## hexagonal magnesium rhodium platinum germanide (Mg4RhPtGe2) (space group P-6m2, no. 187)
DFT (r2SCAN) results
ε2^inter(3 eV): 10
ε2^inter(5 eV): 8.4

## orthorhombic Sr2CuAg4Al5 intermetallic (space group Amm2, no. 38)
DFT (r2SCAN) results
ε2^inter(0.5 eV): 87
ε2^inter(0.75 eV): 43
ε2^inter(1 eV): 28
ε2^inter(1.25 eV): 24
ε2^inter(1.5 eV): 26
ε2^inter(2 eV): 24

## rhombohedral YRh4Sn3 intermetallic (space group R-3m, no. 166)
DFT (r2SCAN) results
ε2^inter(3 eV): 11
ε2^inter(5 eV): 8.5

## tetragonal lanthanum iridium gallium arsenide (La2Ir4GaAs3) (space group P-4m2, no. 115)
DFT (r2SCAN) results
ε2^inter(3 eV): 14
ε2^inter(5 eV): 9.8

## trigonal Mn2Ni3Ga intermetallic (space group P-3m1, no. 164)
DFT (r2SCAN) results
ε2^inter(3 eV): 11
ε2^inter(5 eV): 7.4

## orthorhombic calcium rhodium nitride (Ca3RhN3) (space group Cmcm, no. 63)
DFT (r2SCAN) results
ε2^inter(3 eV): 6.3
ε2^inter(5 eV): 4.7

## tetragonal Mg5Pt4In intermetallic (space group P4/mmm, no. 123)
DFT (r2SCAN) results
ε2^inter(3 eV): 9.2
ε2^inter(5 eV): 4.5

## tetragonal Y2Ir4ZnSn3 intermetallic (space group P-4m2, no. 115)
DFT (r2SCAN) results
ε2^inter(3 eV): 13
ε2^inter(5 eV): 8.3

## cubic ScTiZn2 intermetallic (space group Fm-3m, no. 225)
DFT (r2SCAN) results
ε2^inter(3 eV): 13
ε2^inter(5 eV): 5.7

## MgZnAl6 (space group Amm2)
DFT (r2SCAN) results
ε2^inter(0.5 eV): 155
ε2^inter(0.75 eV): 82
ε2^inter(1 eV): 52
ε2^inter(1.25 eV): 28
ε2^inter(1.5 eV): 24
ε2^inter(2 eV): 31

## cubic copper(I) hexafluoroarsenate (space group Fm-3m, no. 225)
DFT (r2SCAN) results
ε2^inter(0.5 eV): 3.8
ε2^inter(0.75 eV): 3.2
ε2^inter(1 eV): 3.1
ε2^inter(1.25 eV): 3.3
ε2^inter(1.5 eV): 4.1
ε2^inter(2 eV): 4.2

## Ni2CuB2 (space group P4/mbm)
DFT (r2SCAN) results
ε2^inter(3 eV): 9.2
ε2^inter(5 eV): 6.4

## cubic NpMn2 intermetallic (space group Fd-3m, no. 227)
DFT (r2SCAN) results
ε2^inter(3 eV): 17
ε2^inter(5 eV): 8.3

## monoclinic La3Cu2Al4 intermetallic (space group C2/m, no. 12)
DFT (r2SCAN) results
ε2^inter(0.5 eV): 73
ε2^inter(0.75 eV): 44
ε2^inter(1 eV): 33
ε2^inter(1.25 eV): 29
ε2^inter(1.5 eV): 27
ε2^inter(2 eV): 20

## tetragonal ZrPdAl5 intermetallic (space group P4/mmm, no. 123)
DFT (r2SCAN) results
ε2^inter(3 eV): 16
ε2^inter(5 eV): 11

## LaZnSn (space group P-6m2)
DFT (r2SCAN) results
ε2^inter(3 eV): 16
ε2^inter(5 eV): 9.7